[r2SCAN+U] ZnVO3 (Pnma): isochoric heat capacity (50 K) = 12.5 J/(mol K), isochoric heat capacity (100 K) = 37.0 J/(mol K), isochoric heat capacity (200 K) = 76.0 J/(mol K), isochoric heat capacity (298 K) = 96.5 J/(mol K), isochoric heat capacity (600 K) = 116.0 J/(mol K), isochoric heat capacity (1000 K) = 121.5 J/(mol K)
[r2SCAN] Mg2Ni2AgZn5 (P4/mbm): energy above hull = 72 meV/atom, cohesive energy = 2.45 eV/atom, states at Fermi level = 0.38 per eV per atom, unenhanced Sommerfeld coefficient = 8.9 mJ/(mol K²), density = 6.76 g/cm³
[r2SCAN] C12A7 electride (Ca6Al7O16) (I-43d): specific heat at 300 K = 0.772 J/(g K), electrons part of heat capacity = 3 J/(mol K)
[r2SCAN+U] Na3Mn4F12 (Im-3): energy above hull = 15 meV/atom, states at Fermi level = 0.18 per eV per atom, unenhanced Sommerfeld coefficient = 8.0 mJ/(mol K²), density = 3.41 g/cm³
[r2SCAN+U, harmonic, at constant volume] CuFeO3 (R-3): harmonic heat capacity at 298 K by r2SCAN+U = 96.0 J/(mol K)
[r2SCAN+rVV10] K2SiP2 (Ibam): vibrational entropy (50 K) = 17.5 J/(mol K), vibrational entropy (100 K) = 54.0 J/(mol K), vibrational entropy (200 K) = 113.5 J/(mol K), vibrational entropy (298 K) = 156.0 J/(mol K), vibrational entropy (600 K) = 238.0 J/(mol K), vibrational entropy (1000 K) = 300.5 J/(mol K)
[r2SCAN] V10Co (C2/m): energy above hull = 8 meV/atom, cohesive energy = 4.73 eV/atom, states at Fermi level = 1.09 per eV per atom, unenhanced Sommerfeld coefficient = 28.4 mJ/(mol K²), density = 6.65 g/cm³
[r2SCAN] Nb3Cr2Mn7 (R-3m): energy above hull = 167 meV/atom, cohesive energy = 3.93 eV/atom, states at Fermi level = 0.62 per eV per atom, unenhanced Sommerfeld coefficient = 17.5 mJ/(mol K²), density = 7.26 g/cm³
[r2SCAN] Nb2WZn (P4/mmm): energy above hull = 85 meV/atom, cohesive energy = 5.62 eV/atom, states at Fermi level = 0.33 per eV per atom, unenhanced Sommerfeld coefficient = 3.12 mJ/(mol K²), density = 10.96 g/cm³, formation energy with spin-orbit coupling = -0.030 eV/atom
[a learned potential, harmonic, on a structure that the potential relaxed and DFT didn't] perovskite TlCrO3: ratio of the lowest phonon gap's upper edge to its lower (1 if there is no gap) by a learned potential = 1, zero-point energy by a learned potential = 64.3 meV per atom, vibrational entropy at 298 K by a learned potential = 101.5 J/(mol K)
[r2SCAN] yttrium oxyselenide (Y2O2Se) (P-3m1): isochoric heat capacity (50 K) = 19.0 J/(mol K), isochoric heat capacity (100 K) = 54.0 J/(mol K), isochoric heat capacity (200 K) = 91.5 J/(mol K), isochoric heat capacity (298 K) = 107.0 J/(mol K), isochoric heat capacity (600 K) = 119.5 J/(mol K), isochoric heat capacity (1000 K) = 123.0 J/(mol K)
[r2SCAN] VSn2 (P6222): energy above hull = 225 meV/atom, cohesive energy = 3.59 eV/atom, states at Fermi level = 0.73 per eV per atom, unenhanced Sommerfeld coefficient = 5.13 mJ/(mol K²), density = 7.71 g/cm³, formation energy with spin-orbit coupling = 0.142 eV/atom
[r2SCAN] Pd4InAl3 (R3): energy above hull = 44 meV/atom, cohesive energy = 4.49 eV/atom, states at Fermi level = 0.27 per eV per atom, unenhanced Sommerfeld coefficient = 5.12 mJ/(mol K²), density = 8.42 g/cm³
[r2SCAN] Y2Ni2Sn3 (Cmcm): energy above hull = 62 meV/atom, cohesive energy = 4.49 eV/atom, states at Fermi level = 0.48 per eV per atom, unenhanced Sommerfeld coefficient = 7.98 mJ/(mol K²), density = 7.30 g/cm³, formation energy with spin-orbit coupling = -0.585 eV/atom
[PET-OMAD-S (machine-learned potential)] half-Heusler LuNiSb (F-43m), 4 GPa: lowest optical phonon at the zone centre (negative if imaginary) = 166.4 cm⁻¹, mean linear thermal expansion coefficient at 300 K = 9.460 10⁻⁶/K, mean Grüneisen parameter at 300 K = 1.532, heat capacity at constant pressure at 300 K = 72.42 J/(mol K), entropy at 298.15 K = 107.55 J/(mol K)
[PET-OMat, harmonic, on a structure that the potential relaxed and DFT didn't] LaRuSiO5 (C2/c): ratio of the lowest phonon gap's upper edge to its lower (1 if there is no gap) by a learned potential = 1.03, zero-point energy by a learned potential = 72.9 meV per atom, vibrational entropy at 298 K by a learned potential = 154.4 J/(mol K)
[r2SCAN] WCo6Al5 (Cmmm): energy above hull = 25 meV/atom, cohesive energy = 4.95 eV/atom, states at Fermi level = 0.34 per eV per atom, unenhanced Sommerfeld coefficient = 9.6 mJ/(mol K²), density = 7.82 g/cm³, formation energy with spin-orbit coupling = -0.421 eV/atom
[PBEsol] Mg8SnGe3 (Pm-3m): mean linear thermal expansion coefficient at 300 K = 15.53 10⁻⁶/K, mean Grüneisen parameter at 300 K = 1.378, heat capacity at constant pressure at 300 K = 284.3 J/(mol K), entropy at 298.15 K = 371.8 J/(mol K)
[r2SCAN] NbNi8RhAl2 (P4/mmm): energy above hull = 34 meV/atom, cohesive energy = 5.10 eV/atom, states at Fermi level = 0.65 per eV per atom, unenhanced Sommerfeld coefficient = 18.2 mJ/(mol K²), density = 8.55 g/cm³
[r2SCAN] ZrRhAl (P-62m): energy above hull = 0.0 meV/atom, cohesive energy = 5.83 eV/atom, states at Fermi level = 0.56 per eV per atom, unenhanced Sommerfeld coefficient = 3.93 mJ/(mol K²), density = 7.14 g/cm³
[PBEsol+DMFT] V2Se (P4/nmm): electronic heat capacity coefficient γ = 7.212 mJ/(mol K²)
[r2SCAN] FeNiSi (P-62m): energy above hull = 35 meV/atom, cohesive energy = 5.01 eV/atom, states at Fermi level = 0.31 per eV per atom, unenhanced Sommerfeld coefficient = 2.16 mJ/(mol K²), density = 6.84 g/cm³
[r2SCAN] Li2PuAlH8 (P-1): energy above hull = 55 meV/atom, cohesive energy = 2.73 eV/atom, states at Fermi level = 0.04 per eV per atom, unenhanced Sommerfeld coefficient = 1.1 mJ/(mol K²), density = 4.31 g/cm³, formation energy with spin-orbit coupling = -0.331 eV/atom
[r2SCAN] Cu4FeGe2S7 (C2): isochoric heat capacity (50 K) = 87 J/(mol K), isochoric heat capacity (100 K) = 182 J/(mol K), isochoric heat capacity (200 K) = 281 J/(mol K), isochoric heat capacity (298 K) = 315 J/(mol K), isochoric heat capacity (600 K) = 340 J/(mol K), isochoric heat capacity (1000 K) = 346 J/(mol K)